Task: estimate the PET-OMat-S (machine-learned potential) result for ZrO2 (P42/nmc).
Answer: conventional cell volume 69.35 Å³ and number of atoms in the cell 6

Q: What does r2SCAN give for orthorhombic Sc3CO2 (Immm)?
A: The conventional cell volume (12 atoms) is 138.7 Å³.

Task: estimate the r2SCAN result for hexagonal Ti4ZnSiN2 (P-6m2).
Answer: conventional cell volume 101.1 Å³ and number of atoms in the cell 8

Task: estimate the r2SCAN result for Nb2BN (Cmcm).
Answer: conventional cell volume 176.6 Å³ and number of formula units Z 4

Q: What does MACE-MPA-0 (machine-learned potential) give for cubic perovskite BaNbO3?
A: The conventional cell volume (Z = 1) is 71.52 Å³.

Task: estimate the SevenNet-0+D3(BJ) (machine-learned potential) result for CaTlO6I (P312).
Answer: conventional cell volume (Z = 1) 128.2 Å³

Task: estimate the r2SCAN result for hexagonal Zn4InAlO7 (P6_3/mmc).
Answer: conventional cell volume 298.8 Å³ and number of atoms in the cell 26

Task: estimate the LDA result for Ge5Si3 (Cm).
Answer: conventional cell volume 342.8 Å³ and number of formula units Z 2

Task: estimate the r2SCAN result for orthorhombic BiSbO3 (Pna2_1).
Answer: conventional cell volume (20 atoms) 354.8 Å³

Task: estimate the r²SCAN+U result for LaVO3 (Imma).
Answer: conventional cell volume (20 atoms) 242.2 Å³

Q: What does r2SCAN give for hexagonal FeTe (remark: doubtful)?
A: The conventional cell volume is 68.72 Å³ and the number of atoms in the cell is 4.

Task: estimate the PBEsol result for tetragonal RhPd2In3 (P4/mmm).
Answer: conventional cell volume (6 atoms) 100.9 Å³

Q: What does LDA give for orthorhombic ordered CaS0.25Se0.75 (Cmmm)?
A: The conventional cell volume (16 atoms) is 379.5 Å³ and the volume per atom is 23.72 Å³.

Task: estimate the r²SCAN+D3(BJ)-ATM result for trigonal GeSi2C2Sn (P3m1).
Answer: conventional cell volume 92.15 Å³ and number of formula units Z 1

Q: What does r²SCANh give for orthorhombic BiTiTaO6 (Pna2_1)?
A: The conventional cell volume is 441.0 Å³, the number of formula units Z is 4 and the volume per atom is 12.25 Å³.

Task: estimate the SevenNet-l3i5 (machine-learned potential) result for rhombohedral Ge7Si3 (R3m).
Answer: conventional cell volume (hexagonal axes) 678.6 Å³ and number of formula units Z 3